Calculated properties

Calculations on Ba10Ge7O3 (P-6m2) with r²SCAN yield a n(O 2p) per atom summed over filled states of 5.3 and an occupied O 2p band center relative to the Fermi level of -3.10 eV.
Calculations on C8H12CdN6O4S2 (P2_1/c) with r2SCAN+rVV10 yield a n(Cd 4d) per atom summed over filled states of 10, a barycentre of the filled part of the Cd 4d band referenced to the valence band edge E_v of -7.11 eV, a n(C 2p) per atom summed over filled states of 2.4, a barycentre of the filled part of the C 2p band referenced to the valence band edge E_v of -5.60 eV, a n(O 2p) per atom summed over filled states of 5.0 and a barycentre of the filled part of the O 2p band referenced to the valence band edge E_v of -4.65 eV.
With r²SCAN, we obtain for Ni9VSb2 (P4/mmm) a n(Sb 5p) per atom summed over filled states of 3.6 and an occupied Sb 5p band center relative to the Fermi level of -5.43 eV.
Calculations on PaZrMoO6 (P-31c) with r2SCAN+U yield a n(Mo 4d) per atom summed over filled states of 4.0, a barycentre of the filled part of the Mo 4d band referenced to the valence band edge E_v of -2.33 eV, a n(O 2p) per atom summed over filled states of 4.8 and a barycentre of the filled part of the O 2p band referenced to the valence band edge E_v of -3.06 eV.
With r²SCAN, we obtain for Zr3CSb (Cmcm) a n(Sb 5p) per atom summed over filled states of 3.6 and an occupied Sb 5p band center relative to the Fermi level of -3.64 eV.
With r²SCAN, we obtain for PdCeRa2O6 (Fm-3m) a n(O 2p) per atom summed over filled states of 4.9 and a barycentre of the filled part of the O 2p band referenced to the valence band edge E_v of -1.88 eV.
Calculations on Zn9Ni2Y3 (Immm) with r²SCAN yield a n(Y 4d) per atom summed over filled states of 2.7, an occupied Y 4d band center relative to the Fermi level of -2.24 eV, a n(Ni 3d) per atom summed over filled states of 9.0, an occupied Ni 3d band center relative to the Fermi level of -1.66 eV, a n(Zn 3d) per atom summed over filled states of 9.9 and an occupied Zn 3d band center relative to the Fermi level of -7.45 eV.
Calculations on C12H2F8N2 (P2_1/c) with r2SCAN+rVV10 yield a n(C 2p) per atom summed over filled states of 2.4, a barycentre of the filled part of the C 2p band referenced to the valence band edge E_v of -5.80 eV, a n(H 1s) per atom summed over filled states of 0.6, a barycentre of the filled part of the H 1s band referenced to the valence band edge E_v of -6.38 eV, a n(N 2p) per atom summed over filled states of 3.2 and a barycentre of the filled part of the N 2p band referenced to the valence band edge E_v of -4.31 eV.
Calculations on ordered SrGa2.5Al1.5 (Ibam) with r²SCAN yield a n(Ga 4s) per atom summed over filled states of 1.1, an occupied Ga 4s band center relative to the Fermi level of -6.66 eV, a n(Ga 4p) per atom summed over filled states of 2.4, an occupied Ga 4p band center relative to the Fermi level of -3.25 eV, a n(Al 3p) per atom summed over filled states of 2.2 and an occupied Al 3p band center relative to the Fermi level of -3.52 eV.
With r²SCAN, we obtain for La6Zn5Sn (Cmmm) a n(La 5d) per atom summed over filled states of 2.6, an occupied La 5d band center relative to the Fermi level of -1.56 eV, a n(La 4f) per atom summed over filled states of 0.2, an occupied La 4f band center relative to the Fermi level of -0.93 eV, a n(Zn 3d) per atom summed over filled states of 9.9 and an occupied Zn 3d band center relative to the Fermi level of -7.12 eV.
With r²SCAN, we obtain for InZn2Rh (I-4m2) a n(In 5p) per atom summed over filled states of 3.0 and an occupied In 5p band center relative to the Fermi level of -3.94 eV.
With r²SCAN, we obtain for GaWHf (Pmmn) a n(Ga 4p) per atom summed over filled states of 2.5 and an occupied Ga 4p band center relative to the Fermi level of -2.91 eV.